DFT-r2SCAN gives a neutral F interstitial in AcHgO6I in P312 (27-atom cell) a largest spin moment on one atom of 0.150 μB.

DFT-PBEsol predicts that an O4TiV(001) slab in #12 (12.3 Å film) has a largest spin moment on one atom of 0.927 μB.

DFT-PBEsol predicts that Ba3Cl2O5Tb2 in #139 (-1.2% biaxial strain in the (110) plane) has a largest spin moment on one atom of 5.755 μB, an energy relative to the unstrained cell of 2.641 meV/atom and a mean in-plane stress, positive in tension of -1.811 GPa.

DFT-r2SCAN gives CoZrF6 in I4/m a largest spin moment on one atom of 2.773 μB.